Simulation summary

We ran phonons alone in r²SCAN, at 300 K on La<sub>2</sub>YO<sub>3</sub> in P-3m1 and found that its electron MFP at room temperature (r²SCAN, incl. SOC correction if any) is 2.8 nm and its intrinsic (phonon-limited) resistivity ρ<sub>e</sub>-ph at room temperature (r²SCAN plus SOC correction, if any) is 49.72 uOhm cm.
We ran PET-OMat-S (machine-learned potential) on YTi2Rh3 in P4/mmm and found that its minimum optical phonon frequency ω<sub>min</sub> at the Γ point (imaginary modes negative) is 68.50 cm-1.
We ran r²SCAN+rVV10 on V (110) deposited on orthorhombic perovskite BaTiO<sub>3</sub> (100), fit 2 and found that its minimum atom–atom distance between film and substrate is 2.03 Å and its interface dipole is 0.925 eV.
When Fe<sub>6</sub>CoRh<sub>5</sub> in Immm (double counting: fixed, bands: r2scan, kelvin: 600) is calculated with r²SCAN+DMFT at 600 K with a fixed double counting, paramagnetic, the PM-state E<sub>gap</sub> (DMFT) is 0.0 eV, the maximum persistent local magnetic moment along one axis in the paramagnetic state (DMFT) is 2.73 μ_B and the largest instantaneous local magnetic moment along one axis from DMFT is 2.91 μ_B.
We ran r²SCAN+rVV10 on C12H8AgN3O3S in P-1 and found that its CBM effective mass is 8.40 m_0.
We ran r²SCAN+rVV10 on Ba<sub>2</sub>Ga<sub>3</sub>Bi<sub>2</sub> in C2/m and found that its Ba 5d PDOS at E<sub>F</sub> (states/eV/Ba atom) is 0.26, its Ga 4s PDOS at E<sub>F</sub> (states/eV/Ga atom) is 0.12, its Ga 4p PDOS at E<sub>F</sub> (states/eV/Ga atom) is 0.23, its Bi 6s PDOS at E<sub>F</sub> (states/eV/Bi atom) is 0.044 and its Bi 6p PDOS at E<sub>F</sub> (states/eV/Bi atom) is 0.23.
When Ni2RhPt8 in C2/m is calculated with r²SCAN, the calculated energy gap including spin-orbit interaction is 0.00 eV.
We ran HSE06+D3(BJ) on SO3 in P21/c (+4.5% shear strain between [001] and [010]) and found that its calculated direct band gap is 7.846 eV, its strain energy is 0.584 meV per atom and its shearing stress (τ) is 0.310 GPa.
When Y<sub>2</sub>Co<sub>2</sub>Ga in C2/c is calculated with r²SCAN, the first-neighbor distance r(Co–Co) is 2.26 Å, the Co–Ga nearest-neighbor distance is 2.53 Å and the Y–Co nearest-neighbor distance is 2.86 Å.
We ran PET-OMat-S (machine-learned potential) on LaGaAl in P-6m2 and found that its minimum optical phonon frequency ω<sub>min</sub> at the Γ point (imaginary modes negative) is 80.39 cm-1.
We ran r²SCAN+rVV10 on VS<sub>4</sub>At in P-1 and found that its mean Bader effective charge Q<sub>B</sub> of V is 1.51 e, its mean Bader effective charge Q<sub>B</sub> of S is -0.38 e and its mean Bader effective charge Q<sub>B</sub> of At is 0.00 e.
We ran HSE on Na3PmAc2Te6 in C2/m (remark: 4f levels left out) and found that its calculated min. direct gap is 2.22 eV, its calculated energy gap including spin-orbit interaction is 1.84 eV and its calculated minimum direct band gap with spin-orbit coupling is 2.01 eV.
When Sr4MnSn3O12 in Im-3m is calculated with r²SCAN+U, the net magnetization is 0.0 Bohr magnetons per atom.
We ran rev-vdW-DF2 on VSeS in Pm (ferromagnetically ordered) and found that its average volume per atom is 18 A^3/atom.
When Cu<sub>2</sub>FeCl<sub>6</sub> in P-1 is calculated with r²SCAN+U+rVV10 shifted to the HSE06 gap, the n(589 nm) at 23° from the a axis is 1.74, the principal index of refraction at λ = 589 nm with vibration direction 42° from c is 2.27 and the index of refraction at 589 nm for light polarized almost perpendicular to the ac-plane is 2.63.
When Hf<sub>2</sub>NbNi in P4/mmm is calculated with r²SCAN, the electronic density of states at the Fermi level N(E<sub>F</sub>) is 0.90 per eV per atom.
When FeV2S4 in C2/m is calculated with r²SCAN, the Curie point temperature is 423 K, the magnetic transition temperature from mean-field theory (MFT) is 673 K, the paramagnetic Curie–Weiss temperature is -255 K and the magnon bandwidth is 327 meV.
When a disordered solid solution of Sc<sub>2</sub>Ge<sub>0.5</sub>Si<sub>1.5</sub>O<sub>7</sub> in C2/m is calculated with HSE, the calculated energy gap including spin-orbit interaction is 6.41 eV, the calculated min. direct gap is 6.59 eV and the calculated bowing constant of the band gap is 0.08 eV.
We ran r²SCAN on SrMnSbF in P4/nmm and found that its average Sr vibrational frequency ω<sub>av</sub> is 117 cm-1, its average Mn vibrational frequency ω<sub>av</sub> is 160 cm-1, its average Sb vibrational frequency ω<sub>av</sub> is 114 cm-1 and its average F vibrational frequency ω<sub>av</sub> is 231 cm-1.
When the point defect H<sub>i</sub> in BeCN<sub>2</sub> in I-42d is calculated with r²SCAN with HSE06 band edges, the zero-phonon line energy E<sub>ZPL</sub> for capture of a hole by the defect with charge 0 is 3.24 eV and the relaxation energy for hole capture in charge state 0 is 3.53 eV.
When ordered Ba<sub>0.5</sub>Sr<sub>0.5</sub>Si<sub>2</sub>O<sub>2</sub>N<sub>2</sub> in P1 is calculated with r²SCAN (remark: signs depend on the cell's orientation), the r53 (ionic) is -0.56 pm/V, the r62 (ionic) is 0.52 pm/V, the r21 (ionic) is 0.30 pm/V, the r31 (ionic) is -0.27 pm/V, the r51 (ionic) is 0.20 pm/V and the r13 (ionic) is 0.17 pm/V.
We ran r²SCAN+U on ZnCrAs<sub>2</sub>O<sub>7</sub> in P2<sub>1</sub>/c and found that its Zn 3d orbital occupancy per atom is 9.9, its normalized first moment of the occupied Zn 3d projected density of states about the VBM is -6.31 eV, its Cr 3d orbital occupancy per atom is 4.3, its normalized first moment of the occupied Cr 3d projected density of states about the VBM is -1.42 eV, its As 4s orbital occupancy per atom is 0.5 and its normalized first moment of the occupied As 4s projected density of states about the VBM is -11.36 eV.
When N on O's site next to Y on Ge's site in alpha-quartz GeO2 in P3121 is calculated with HSE (remark: N_O–Y_Ge can rearrange into a lower defect; the host may rearrange around N_O–Y_Ge(+1); the host may rearrange around N_O–Y_Ge(+2)), the transition level ε(+2/+1) measured from the VBM is 1.80 eV and the transition level ε(+2/+1) measured down from the CBM is 3.67 eV.
We ran r²SCAN on Co<sub>2</sub>PtS<sub>4</sub> in Fd-3m and found that its CIELAB lightness is 76, its CIELAB red-green coordinate a* is -1 and its chroma C* is 1.